Computed values

PBEsol gives In-site Ni in thortveitite-type In2Ge2O7 [C2/m] (1 in 6) a net spin moment of the cell of 1 μB and a largest spin moment on one atom of 0.759 μB. r2SCAN gives Fe-site Ni in L12 Fe3Pt (1 in 24) (remark: doubtful) a net spin moment of the cell of 72.09 μB.